First-principles data

Calculations on NbS8W3 (P-6m2, No. 187) with rev-vdW-DF2 yield a conventional cell volume (Z = 1) of 218.9 Å³ and a volume per atom of 18.24 Å³. Calculations on barylite-1O (BaBe2O7Si2) with r²SCAN yield a cell volume V (Z = 2) of 267.8 Å³.